Simulation summary

With HISS, we obtain for Co2NbSi2 (space group Fmmm) a conventional cell volume (Z = 4) of 243.6 Å³.

Calculations on LiCu₂Bi₉ (space group P3m1) with r2SCAN+rVV10 yield a conventional cell volume of 359.8 Å³, a number of atoms in the cell of 12 and a volume per atom of 29.98 Å³.

Calculations on CsAg2BiS3 (space group P21/c) with r2SCAN+rVV10 yield a conventional cell volume of 733.9 Å³ and a number of atoms in the cell of 28.

With B3LYP, we obtain for Sn₁₂Ge₁₁TeO₄₈ (space group P-1) a conventional cell volume of 799.9 Å³ and a number of formula units Z of 1.

Calculations on RhPdAuIn₂ (space group P2/m) with r2SCAN+rVV10 yield a conventional cell volume (10 atoms) of 168.9 Å³.

Calculations on SnSi₄C₃Ge₂ (space group R3m) with LDA yield a conventional cell volume (hexagonal axes, Z = 3) of 449.7 Å³ and a volume per atom of 14.99 Å³.

Calculations on Rb₅AuP₂ (space group R-3m) with r2SCAN+rVV10 yield a conventional cell volume (hexagonal axes, 24 atoms) of 787.9 Å³.

With r²SCAN, we obtain for Zr₄Zn₂O (space group Fd-3m) a conventional cell volume of 1922 Å³ and a number of atoms in the cell of 112.

Calculations on FrBrCl₃ (space group P1) with r2SCAN+rVV10 yield a conventional cell volume (10 atoms) of 353.4 Å³.

With r2SCAN+rVV10, we obtain for strontium imide (space group Pnma) a conventional cell volume (Z = 4) of 165.7 Å³.

Calculations on ordered BaSb₁.₅As₀.₅P (space group P1) with PBEsol yield a conventional cell volume (8 atoms) of 236.8 Å³ and a volume per atom of 29.60 Å³.

Calculations on lithium tetrachlorogallate (space group I-4) with HSE06 yield a conventional cell volume (12 atoms) of 352.4 Å³.